According to r²SCAN, Ta4HfC5 in P6_3/mmc, #194 has a volume of the conventional unit cell of 229.2 Å³ and a number of atoms in the cell of 20. At the r²SCAN level, AlInSc2N4 in P4mm, #99 shows a volume of the conventional unit cell of 88.95 Å³ and a number of atoms in the cell of 8. At the GGA-PBEsol level, Zn3Ca2 in P-3m1, #164 shows a volume of the conventional unit cell of 125.2 Å³ and a number of atoms in the cell of 5. According to r²SCAN, hexagonal close-packed Sr has a volume of the conventional unit cell of 114.2 Å³, a number of atoms in the cell of 2 and a volume per atom of 57.12 Å³. According to HSE, Al4InN5 in P2_1, #4 has a volume of the conventional unit cell of 224.6 Å³, a number of formula units Z of 2 and a volume per atom of 11.23 Å³. According to r²SCAN, Hf5C4N in Immm, #71 has a volume of the conventional unit cell (Z = 2) of 246.5 Å³. At the MACE-MPA-0 (machine-learned potential) level, FeNiB2 in Pmc21 shows a volume of the conventional unit cell (Z = 2) of 62.92 Å³. According to r²SCAN, LiGaGe-type ZnLiSb has a volume of the conventional unit cell of 121.3 Å³ and a number of formula units Z of 2. According to GGA-PBEsol, IrHf in P4/mmm, #123 has a volume of the conventional unit cell (2 atoms) of 33.78 Å³ and a volume per atom of 16.89 Å³. According to vdW-DF, NiHI in P6_3/mmc, #194 has a volume of the conventional unit cell (6 atoms) of 117.6 Å³ and a volume per atom of 19.60 Å³. At the r²SCAN+rVV10 level, Ba6AuP2 in C2/m shows a volume of the conventional unit cell of 865.6 Å³ and a number of formula units Z of 2. At the GGA-PBEsol level, Zn3CaS2Se2 in Amm2, #38 shows a volume of the conventional unit cell (16 atoms) of 354.5 Å³.